r2SCAN gives hexagonal Cs₃As in P6₃cm, hexagonal a cell volume (Z = 6) of 1160 Å³ and a volume per atom of 48.33 Å³.

r²SCAN+U predicts that monoclinic NiCoFe₄O₈ in C2/m, monoclinic has a cell volume (28 atoms) of 294.0 Å³ and a volume per atom of 10.50 Å³.

PBEsol predicts that Sr2Y2O5 in C2/m has a cell volume of 282.9 Å³, a number of formula units Z of 2 and a volume per atom of 15.72 Å³.

WC predicts that InAlBP3 in Cm has a cell volume of 220.8 Å³, a number of atoms in the cell of 12 and a volume per atom of 18.40 Å³.

r²SCAN+rVV10 predicts that rucklidgeite (PbBi₂Te₄) has a cell volume (hexagonal axes, 21 atoms) of 727.0 Å³.

PBEsol gives face-centered cubic Tl a cell volume of 113.7 Å³ and a number of atoms in the cell of 4.

HSE06 gives orthorhombic CaPtH₄ in Immm, orthorhombic a cell volume of 131.1 Å³, a number of atoms in the cell of 12 and a volume per atom of 10.93 Å³.

PBE gives trigonal GaAl₂NAs₂ in P3m1, trigonal a cell volume (Z = 1) of 114.0 Å³.

MACE-MPA-0 (machine-learned potential) gives HfTiN2 in C2/m a cell volume of 172.0 Å³ and a number of formula units Z of 4.

r²SCAN+U gives MgMn(BO3)2 in R-3 a cell volume (hexagonal axes) of 261.9 Å³ and a number of formula units Z of 3.

r2SCAN gives CoNiCu3 in I4mm a cell volume (Z = 2) of 111.1 Å³.

BEEF-vdW gives rhombohedral CdSiBr₆ in R3̄, rhombohedral a cell volume (hexagonal axes, Z = 3) of 699.6 Å³.

PET-MAD-S 1.6 (machine-learned potential) gives trigonal Cd₂SSe in P3m1, trigonal a cell volume of 108.1 Å³ and a number of formula units Z of 1.

optB88-vdW gives rhombohedral Zr₂PdAl₃ in R3̄m, rhombohedral a cell volume (hexagonal axes) of 318.3 Å³, a number of atoms in the cell of 18 and a volume per atom of 17.68 Å³.

r2SCAN predicts that hexagonal ScVB₄ in P6/mmm, hexagonal has a cell volume of 105.6 Å³ and a number of atoms in the cell of 12.

r2SCAN predicts that hexagonal Ca₂Rh₉B₆ in P6/mmm, hexagonal has a cell volume of 229.7 Å³ and a number of atoms in the cell of 17.

r2SCAN gives tetragonal PbMgTeO₆ in P4₂nm, tetragonal a cell volume of 215.8 Å³, a number of atoms in the cell of 18 and a volume per atom of 11.99 Å³.

r2SCAN gives Ca6In2O in Fm-3m a cell volume of 981.4 Å³, a number of formula units Z of 4 and a volume per atom of 27.26 Å³.

MACE-MPA-0 (machine-learned potential) predicts that orthorhombic RuCo₆Ni₂ in Immm, orthorhombic has a cell volume (Z = 2) of 205.4 Å³ and a volume per atom of 11.41 Å³.

r2SCAN gives Sn2GeN4 in P21/m a cell volume (14 atoms) of 212.4 Å³.

r2SCAN predicts that orthorhombic Fe₅Co₆Al in Immm, orthorhombic has a cell volume (Z = 2) of 275.0 Å³.

r2SCAN gives Ca3ZrGe3TeO14 in R-3m a cell volume (hexagonal axes, Z = 3) of 735.2 Å³.

r²SCAN+D4 gives Sb2SiO5 in Cmc21 a cell volume of 430.7 Å³ and a number of atoms in the cell of 32.

r²SCAN+rVV10 predicts that KSn(C2O4)F in P21/c has a cell volume of 515.2 Å³ and a number of formula units Z of 4.